- N in place of Si at the interface of C49-TiSi2(131) on Si(111), 0.65×10¹⁴ per cm²: r²SCAN (remark: another sort of site lies lower; a nearly equal site gives another shift; an idealized interface; this method failed its lab check) change in electron barrier height upon doping 0.03 eV
- Ge_Si at the WSi2(110)/Si(111) interface, 1.95 x 10^14 cm^-2: HSE (remark: an idealized interface; the same calculation in r2SCAN failed its lab check) change in electron barrier height upon doping -0.01 eV
- CoSi2(001)/Si(001) interface (sevenfold) with interstitial Cu, 1.69 x 10^14 cm^-2: HSE (remark: another sort of site lies lower; a lone dopant may differ; an idealized interface; the same calculation in r2SCAN failed its lab check) change in electron barrier height upon doping -0.01 eV
- gallium replacing germanium or silicon at the interface of NiSi0.5Ge0.5(010) on Si0.5Ge0.5(001), 1.62 x 10^14 cm^-2: r²SCAN (remark: the Fermi level reaches a band edge; an idealized interface; this method failed its lab check) change in electron barrier height upon doping 0.02 eV